First-principles data

r2SCAN meta-GGA run on Zr-Ru-Ga compound Zr2Ru4Ga3 [C2/m] finished: energy above hull = 65 meV/atom, cohesive energy = 5.55 eV/atom, states at Fermi level = 0.39 per eV per atom, unenhanced Sommerfeld coefficient = 8.19 mJ/(mol K²), density = 9.49 g/cm³
r2SCAN meta-GGA run on La-Rh-Ga compound LaRh2Ga2 [P4/nmm] finished: energy above hull = 12 meV/atom, cohesive energy = 4.99 eV/atom, states at Fermi level = 0.46 per eV per atom, unenhanced Sommerfeld coefficient = 5.40 mJ/(mol K²), density = 8.54 g/cm³
r2SCAN meta-GGA run on Y-Pd-Zn compound Y3Pd3Zn8 [Immm] finished: energy above hull = 30 meV/atom, cohesive energy = 3.16 eV/atom, states at Fermi level = 0.43 per eV per atom, unenhanced Sommerfeld coefficient = 14.3 mJ/(mol K²), density = 7.50 g/cm³
r2SCAN meta-GGA run on Hf-Mn-Co compound Hf3Mn2Co [Pmmm] finished: energy above hull = 96 meV/atom, cohesive energy = 5.18 eV/atom, states at Fermi level = 0.61 per eV per atom, unenhanced Sommerfeld coefficient = 8.58 mJ/(mol K²), density = 12.04 g/cm³, formation energy with spin-orbit coupling = -0.148 eV/atom
r2SCAN meta-GGA run on Hf-Ni-Al compound Hf6NiAl2 [P-62m] finished: energy above hull = 0.0 meV/atom, cohesive energy = 5.92 eV/atom, states at Fermi level = 0.80 per eV per atom, unenhanced Sommerfeld coefficient = 17.01 mJ/(mol K²), density = 11.22 g/cm³, formation energy with spin-orbit coupling = -0.373 eV/atom
r2SCAN meta-GGA run on Zr-Ni-Ir compound Zr5Ni2Ir [I4/mcm] finished: energy above hull = 33 meV/atom, cohesive energy = 6.09 eV/atom, states at Fermi level = 1.06 per eV per atom, unenhanced Sommerfeld coefficient = 20.00 mJ/(mol K²), density = 8.52 g/cm³, formation energy with spin-orbit coupling = -0.486 eV/atom
r2SCAN meta-GGA run on Ba-Pd-Ag compound Ba3Pd7Ag2 [R-3m] finished: energy above hull = 0.0 meV/atom, cohesive energy = 3.91 eV/atom, states at Fermi level = 0.20 per eV per atom, unenhanced Sommerfeld coefficient = 5.8 mJ/(mol K²), density = 9.07 g/cm³
r2SCAN meta-GGA run on TiMnSi [Pnma] finished: energy above hull = 13 meV/atom, cohesive energy = 4.85 eV/atom, states at Fermi level = 0.21 per eV per atom, unenhanced Sommerfeld coefficient = 1.50 mJ/(mol K²), density = 5.12 g/cm³
r2SCAN meta-GGA run on neptunium americium oxide Np2AmO6 [P-3m1] finished: energy above hull = 4 meV/atom, cohesive energy = 6.63 eV/atom, states at Fermi level = 0.82 per eV per atom, unenhanced Sommerfeld coefficient = 17.37 mJ/(mol K²), density = 11.39 g/cm³, formation energy with spin-orbit coupling = -3.550 eV/atom
r2SCAN meta-GGA run on Sr-La-Pt compound SrLaPt2 [P4/mmm] finished: energy above hull = 62 meV/atom, cohesive energy = 5.32 eV/atom, states at Fermi level = 0.40 per eV per atom, unenhanced Sommerfeld coefficient = 3.80 mJ/(mol K²), density = 10.37 g/cm³, formation energy with spin-orbit coupling = -0.988 eV/atom
r2SCAN meta-GGA run on Ca-Mg-Pd-Zn compound Ca2MgPd5Zn2 [P4/mbm] finished: energy above hull = 58 meV/atom, cohesive energy = 3.58 eV/atom, states at Fermi level = 0.41 per eV per atom, unenhanced Sommerfeld coefficient = 9.6 mJ/(mol K²), density = 7.23 g/cm³
r2SCAN meta-GGA run on Zr-Ag-Zn compound Zr3Ag2Zn [P4/mmm] finished: energy above hull = 104 meV/atom, cohesive energy = 4.13 eV/atom, states at Fermi level = 0.68 per eV per atom, unenhanced Sommerfeld coefficient = 9.66 mJ/(mol K²), density = 7.84 g/cm³